Simulation summary

With a learned potential, harmonic, on a structure that the potential relaxed and DFT didn't, we obtain for LaCuOTe (lanthanum copper oxytelluride) in #129 (element: Cu) a first phononic band gap edge ratio from a machine-learned interatomic potential (upper/lower, 1 when there is no gap) of 1.42, a zero-point vibrational energy (ZPVE) from a machine-learning interatomic potential of 33.2 meV atom⁻¹, a vibrational entropy at 298 K from a machine-learning potential of 143.2 J/(mol K), a centroid of the Cu partial VDOS from a machine-learned force field (MLFF) of 97 cm-1 and a one-dimensional root-mean-square displacement of copper at 298 K (MLIP) of 0.150 angstrom.
With a learned potential, harmonic, on a structure that the potential relaxed and DFT didn't, we obtain for InAlTe3 (indium aluminum telluride) in #9 a first phononic band gap edge ratio from a machine-learned interatomic potential (upper/lower, 1 when there is no gap) of 1.17, a zero-point vibrational energy (ZPVE) from a machine-learning interatomic potential of 26.2 meV atom⁻¹ and a vibrational entropy at 298 K from a machine-learning potential of 208.0 J/(mol K).
Calculations on BNSO3F4 in #1 with a learned potential, harmonic, on a structure that the potential relaxed and DFT didn't yield a first phononic band gap edge ratio from a machine-learned interatomic potential (upper/lower, 1 when there is no gap) of 1.16, a zero-point vibrational energy (ZPVE) from a machine-learning interatomic potential of 85.7 meV atom⁻¹ and a vibrational entropy at 298 K from a machine-learning potential of 271 J/(mol K).
Calculations on Li2ZrWO6 in R3 with a learned potential, harmonic, on a structure that the potential relaxed and DFT didn't yield a first phononic band gap edge ratio from a machine-learned interatomic potential (upper/lower, 1 when there is no gap) of 1.12, a zero-point vibrational energy (ZPVE) from a machine-learning interatomic potential of 70.5 meV atom⁻¹ and a vibrational entropy at 298 K from a machine-learning potential of 177 J/(mol K).
Calculations on Y3BiSe2 (yttrium bismuth selenide) in #164 with a learned potential, harmonic, on a structure that the potential relaxed and DFT didn't yield a first phononic band gap edge ratio from a machine-learned interatomic potential (upper/lower, 1 when there is no gap) of 1.15, a zero-point vibrational energy (ZPVE) from a machine-learning interatomic potential of 24.2 meV atom⁻¹ and a vibrational entropy at 298 K from a machine-learning potential of 236.4 J/(mol K).
With PET-OMat, harmonic, on a structure that the potential relaxed and DFT didn't, we obtain for SrLa2CuO5 (strontium lanthanum copper oxide) in #12 a first phononic band gap edge ratio from a machine-learned interatomic potential (upper/lower, 1 when there is no gap) of 1, a zero-point vibrational energy (ZPVE) from a machine-learning interatomic potential of 46.3 meV atom⁻¹ and a vibrational entropy at 298 K from a machine-learning potential of 235.8 J/(mol K).
Calculations on Ti24Ta2O53 in C2 with a learned potential, harmonic, on a structure that the potential relaxed and DFT didn't yield a first phononic band gap edge ratio from a machine-learned interatomic potential (upper/lower, 1 when there is no gap) of 1, a zero-point vibrational energy (ZPVE) from a machine-learning interatomic potential of 74.6 meV atom⁻¹ and a vibrational entropy at 298 K from a machine-learning potential of 1304 J/(mol K).
Calculations on Sn2MoO4 in P42/m with PET-MAD, harmonic, on a structure that the potential relaxed and DFT didn't yield a first phononic band gap edge ratio from a machine-learned interatomic potential (upper/lower, 1 when there is no gap) of 1.04, a zero-point vibrational energy (ZPVE) from a machine-learning interatomic potential of 56.6 meV atom⁻¹ and a vibrational entropy at 298 K from a machine-learning potential of 165.9 J/(mol K).
Calculations on Gd2GaSbO7 in Imma with a learned potential, harmonic, on a structure that the potential relaxed and DFT didn't yield a first phononic band gap edge ratio from a machine-learned interatomic potential (upper/lower, 1 when there is no gap) of 1, a zero-point vibrational energy (ZPVE) from a machine-learning interatomic potential of 66.4 meV atom⁻¹ and a vibrational entropy at 298 K from a machine-learning potential of 216 J/(mol K).
Calculations on FeP3N6 in #72 with PET-OMat, harmonic, on a structure that the potential relaxed and DFT didn't yield a first phononic band gap edge ratio from a machine-learned interatomic potential (upper/lower, 1 when there is no gap) of 1.01, a zero-point vibrational energy (ZPVE) from a machine-learning interatomic potential of 106.4 meV atom⁻¹ and a vibrational entropy at 298 K from a machine-learning potential of 106 J/(mol K).
With PET-MAD, harmonic, on a structure that the potential relaxed and DFT didn't, we obtain for Ge2SiP4 in #62 a first phononic band gap edge ratio from a machine-learned interatomic potential (upper/lower, 1 when there is no gap) of 1.25, a zero-point vibrational energy (ZPVE) from a machine-learning interatomic potential of 48.8 meV atom⁻¹ and a vibrational entropy at 298 K from a machine-learning potential of 174.3 J/(mol K).
Calculations on Ir2PdGe (iridium palladium germanide) in #8 with PET-MAD, harmonic, on a structure that the potential relaxed and DFT didn't yield a first phononic band gap edge ratio from a machine-learned interatomic potential (upper/lower, 1 when there is no gap) of 1.11, a zero-point vibrational energy (ZPVE) from a machine-learning interatomic potential of 25.4 meV atom⁻¹ and a vibrational entropy at 298 K from a machine-learning potential of 152.4 J/(mol K).
With PET-MAD, harmonic, on a structure that the potential relaxed and DFT didn't, we obtain for Ru3Au5 in Pmmn a first phononic band gap edge ratio from a machine-learned interatomic potential (upper/lower, 1 when there is no gap) of 1, a zero-point vibrational energy (ZPVE) from a machine-learning interatomic potential of 22.2 meV atom⁻¹ and a vibrational entropy at 298 K from a machine-learning potential of 338.4 J/(mol K).
Calculations on intermetallic CaAg2 in #74 with a learned potential, harmonic, on a structure that the potential relaxed and DFT didn't yield a first phononic band gap edge ratio from a machine-learned interatomic potential (upper/lower, 1 when there is no gap) of 1, a zero-point vibrational energy (ZPVE) from a machine-learning interatomic potential of 21.1 meV atom⁻¹ and a vibrational entropy at 298 K from a machine-learning potential of 129.3 J/(mol K).
With a learned potential, harmonic, on a structure that the potential relaxed and DFT didn't, we obtain for BaInO (barium indium oxide) in #51 a first phononic band gap edge ratio from a machine-learned interatomic potential (upper/lower, 1 when there is no gap) of 1, a zero-point vibrational energy (ZPVE) from a machine-learning interatomic potential of 25.5 meV atom⁻¹ and a vibrational entropy at 298 K from a machine-learning potential of 121.5 J/(mol K).
With a learned potential, harmonic, on a structure that the potential relaxed and DFT didn't, we obtain for Sc2TiO5 in Cmcm a first phononic band gap edge ratio from a machine-learned interatomic potential (upper/lower, 1 when there is no gap) of 1, a zero-point vibrational energy (ZPVE) from a machine-learning interatomic potential of 73.8 meV atom⁻¹ and a vibrational entropy at 298 K from a machine-learning potential of 126.4 J/(mol K).